Simulation summary

DFT-r2SCAN run on Pd12Ag5Au (C2/m) finished: d_NN(Ag–Ag) = 2.77 Å, d_NN(Pd–Pd) = 2.77 Å, NN Pd–Au separation = 2.79 Å
DFT-r2SCAN run on PtFeW2 (I4/mmm) finished: NN Fe–Pt separation = 2.67 Å, d_NN(W–W) = 2.67 Å
DFT-r2SCAN run on Bi4TaO8Cl (P4/mmm) finished: NN Ta–O separation = 1.94 Å, NN Bi–O separation = 2.21 Å, NN Bi–Cl separation = 3.39 Å
DFT-r2SCAN run on SnCoFeV (F-43m) finished: NN Fe–Sn separation = 2.60 Å, NN V–Co separation = 2.60 Å, NN V–Fe separation = 2.60 Å